We ran r²SCAN on Al7O3N5 [R3m] and found that its conventional cell volume (hexagonal axes) is 447.7 Å³, its number of atoms in the cell is 45 and its volume per atom is 9.950 Å³. We ran GFN1-xTB (tight binding) on 3C-GeC and found that its conventional cell volume is 99.36 Å³ and its number of formula units Z is 4. We ran CHGNet 0.3.0 (machine-learned potential) on YFeO$_{3}$ [Pm-3m, No. 221] and found that its conventional cell volume is 58.61 Å³ and its number of formula units Z is 1. We ran r²SCAN on Mn3CH [C2] and found that its conventional cell volume (20 atoms) is 188.6 Å³. We ran r2SCAN+U+rVV10 on FrTiCl3 [C2/m] and found that its conventional cell volume (Z = 4) is 576.8 Å³ and its volume per atom is 28.84 Å³. When CaInGaBi [Pmmm, No. 47] is calculated with r2SCAN+rVV10, the conventional cell volume is 102.6 Å³, the number of formula units Z is 1 and the volume per atom is 25.64 Å³. When beta-HgS is calculated with PET-MAD-S 1.6+D3(BJ) (machine-learned potential), the conventional cell volume (8 atoms) is 205.7 Å³. We ran r²SCAN on Fe$_{13}$Ir$_{3}$ [P4/mmm, No. 123] and found that its conventional cell volume (Z = 1) is 199.4 Å³.